DFT results

crystal  space group  system  functional  remark  result
Rb2Ba2FeNb3O12  R3m  -  r²SCAN+U  -  modulus of rigidity 68 GPa; Young's modulus of elasticity 173 GPa
SnGe3Se4  Pmn21, No. 31  -  r²SCAN with spin–orbit coupling  -  valence-band spin splitting 7 meV; conduction-electron spin splitting 7 meV
barium silver sulfide (Ba3Ag2S4)  C2/m, No. 12  -  r²SCAN+rVV10  -  average frequency weighted by the Ag partial VDOS 73 cm^-1; average frequency weighted by the Ba partial VDOS 89 cm^-1; average frequency weighted by the S partial VDOS 195 cm^-1
Mg4ZnO5  I4/m  (310) surface  r²SCAN+rVV10  -  VBM depth below vacuum 4.95 eV
palladium indium phosphide (Pd5InP)  P4/mmm, No. 123  positive charge carriers (holes)  r²SCAN with spin–orbit coupling  The undoped crystal's own electrons and holes change the coefficient by 10 μV/K or more up to 10²¹ per cm³ at 300 K, up to 10²¹ at 600 K and up to 10²¹ at 900 K, and the second set's often at heavier doping and lower temperature too. Those values, of which some even have their sign reversed, hang on the overlap, and on giving electrons and holes the same relaxation time. r2SCAN can close a real gap  peak thermoelectric power factor per relaxation time at 900 K 0.052 ×10¹⁰ W/(m K² s)
Ba3SnSb2O9  P-3m1  -  r2SCAN  -  average volume of barium atoms by Bader partitioning 22.5 Å³; average volume of tin atoms by Bader partitioning 10.3 Å³; average volume of antimony atoms by Bader partitioning 11.2 Å³; average volume of oxygen atoms by Bader partitioning 13.6 Å³
Mg-Ag-Ga compound MgAg6Ga  P-1, No. 2  -  r2SCAN  -  absolute value of the nuclear quadrupole coupling constant of gallium 33.3 MHz; max. NQR freq. (Ga) 16.7 MHz
lanthanum ruthenium telluride (La3RuTe)  Pnma, No. 62  -  r²SCAN+rVV10  -  DOS at E_F with SOC 0.81 per eV per atom
Cmcm LaRh(010) on R-3c TeO3(12-32)  -  -  r²SCAN+rVV10  this method failed a lab check: work of separation  work of separation per unit area 5.29 J/m²
Mg-Ag-Zn compound MgAg6Zn  P4/mmm, No. 123  -  r2SCAN  -  abs. cross section per particle volume (small sphere in water, 400–700 nm) 32 μm²/μm³; abs. cross section per particle volume (small sphere in water, 700–1350 nm) 0.60 μm²/μm³
LiScGeS3  P21/m  -  r²SCAN+rVV10  -  monolayer thickness t (top to bottom atomic plane) 9.08 Å; interlayer distance in the bulk crystal 10.47 Å; minimum interatomic separation between neighbouring layers 3.04 Å
Sr6P3N  R-3, No. 148  CB electrons  r²SCAN with spin–orbit coupling  -  peak thermoelectric power factor per relaxation time at 300 K 2.1 ×10¹⁰ W/(m K² s); peak thermoelectric power factor per relaxation time at 600 K 5.6 ×10¹⁰ W/(m K² s); peak thermoelectric power factor per relaxation time at 900 K 9.5 ×10¹⁰ W/(m K² s)
BiAs2S4  P1, No. 1  CB electrons  HSE06 with spin–orbit coupling  -  S (900 K, doping 1e+18 cm⁻³) -672 uV/K; S (900 K, doping 1e+19 cm⁻³) -478 uV/K; S (900 K, doping 1e+20 cm⁻³) -282 uV/K; S (900 K, doping 1e+21 cm⁻³) -99 uV/K
V-Cr-Cu compound V2CrCu  P4/mmm, No. 123  -  PET-OMat-S (machine-learned potential)  -  G_VRH 68.24 GPa; aggregate Young's modulus Y (VRH) 182.9 GPa; elastic constant C11 300.1 GPa; elastic constant C12 100.7 GPa; elastic constant C13 167.5 GPa; elastic constant C33 244.7 GPa
lanthanum gold silicide (La3Au4Si4)  Immm, No. 71  -  r2SCAN  -  DOS at E_F with SOC 0.27 per eV per atom
calcium magnesium hydride (Ca2MgH6)  P-3m1, No. 164  -  r2SCAN  -  electron band mass 0.49 mₑ